compound & space group & case & theory & remark & surface energy [J m-2] \\
\hline
(10-17)-oriented Ca4MgSe5 surface & R-3m & top layer half a plane of Mg, then Se & r2SCAN+rVV10 & - & 0.66 \\
La2TeS2 & P-3m1 & (01-11) surface, ending in S over La & r2SCAN+rVV10 & - & 0.58 \\
Pd2Au3Sn2 & C2/m & (010) surface, 7.0 Å film & DFT (PBEsol) & - & 1.14 \\
(130)-oriented Zr3GeSi surface & Cmmm & - & DFT (r2SCAN) & - & 2.17 \\
Cs2GeF2Cl4 & I4/mmm & (100) surface, 10.5 Å film & hybrid DFT (HSE06) & - & 0.10 \\
(100)-oriented WPt4Cu3 surface & I4/mmm & film thickness 9.7 Å & EAM (force field) & - & 2.36 \\
(111)-oriented Cs2CeI6 surface & Fm-3m & film thickness 20.3 Å & SevenNet-0 (machine-learned potential) & - & 0.01 \\
(100)-oriented Ca2AlSbO6 surface & P21/c & - & DFT (r2SCAN) & - & 1.62 \\
Ge2MoO6 & C2/c & (11-1) surface, ending in O over Ge & r2SCAN+U & - & 0.58 \\
(100)-oriented CaRh2Ge2 surface & P4/nmm & film thickness 6.3 Å & DFT (r2SCAN) & - & 1.23 \\
CuAu2O4 & I41/a & (110) surface & r2SCAN+U+rVV10 & - & 1.56 \\
(10-1)-oriented Fe3Al8 surface & C2/c & - & DFT (r2SCAN) & - & 1.56 \\
(001)-oriented AgSbSe surface & P21/c & - & r2SCAN+rVV10 & - & 0.30 \\
AgCuAl2S4 & Pc & (011) surface & DFT (r2SCAN) & - & 0.53 \\
(010)-oriented Ca2La6YNi3N9 surface & C2/m & - & DFT (r2SCAN) & - & 0.72 \\
(10-10)-oriented ordered Zr0.5Ti1.5MoFe6 surface & P-62m & - & DFT (r2SCAN) & - & 2.54 \\
HgCrO4 & Cmcm & (111) surface, no spin & DFT (r2SCAN) & - & 0.34 \\
(11-22)-oriented ScZrTc4 surface & P63mc & - & DFT (r2SCAN) & - & 2.59 \\
(100)-oriented Mg3Ru surface & I4/mmm & film thickness 4.1 Å & HISS & doubtful: it includes the strain energy of another functional's geometry & 0.84 \\
AmSb & Fm-3m & (111) surface, ending in half a plane of Sb over Am & r2SCAN+rVV10 & - & 1.33 \\
Ga3As2Sb & Cmc21 & (110) surface, 12.1 Å film & DFT (PBEsol) & - & 0.53 \\
(201)-oriented calcium-ferrite-type CaCo2O4 surface & - & spin-paired calculation & DFT (r2SCAN) & - & 2.03 \\
(1-42)-oriented Ba16CuZn3Ga4N16 surface & P-1 & - & r2SCAN+rVV10 & - & 0.56 \\
(-112)-oriented Bi8In3IrTa3SbO28 surface & P1 & - & DFT (r2SCAN) & may be polar & 0.88 \\
(21-31)-oriented dicalcium silicide surface & P-62m & - & DFT (r2SCAN) & - & 0.80 \\
(001)-oriented La2Co3CuGe4 surface & P-4m2 & - & DFT (r2SCAN) & - & 1.27 \\
(100)-oriented full-Heusler Ru2TiSi surface & - & top layer half a plane of Ru, then TiSi & DFT (r2SCAN) & - & 3.09 \\
(100)-oriented GdPd2Ag surface & P4/mmm & - & DFT (r2SCAN) & - & 1.14 \\
(20-21)-oriented Sc3PtZn2 surface & P-3m1 & - & DFT (r2SCAN) & - & 1.47 \\
ZnH2 & P42/mnm & (221) surface & DFT (r2SCAN) & - & 0.26 \\
(110)-oriented MgY2Te4 surface & C2/m & film thickness 12.2 Å & r2SCAN+D3(BJ)+SOC & doubtful: it includes the strain energy of another functional's geometry & 0.66 \\
(010)-oriented Hg2ZnSe3 surface & Cc & - & r2SCAN+rVV10 & - & 0.37 \\